Calculated properties

Within PET-MAD-S 1.6 (machine-learned potential), PbS$_2$Zn [No. 156] is found to have a volume of the conventional unit cell of 105.1 Å³, a number of atoms in the cell of 4 and a volume per atom of 26.28 Å³. Ba$_3$CaCuO$_{17}$Si$_6$ [No. 40] was studied in r2SCAN+U, where its unit-cell volume (Z = 4) equals 1644 Å³.